We ran r²SCAN on In₃SnO₆ in No. 148 and found that its λ at the reflectance dip is 590 nm and its reflectance at the dip is 0.0 %.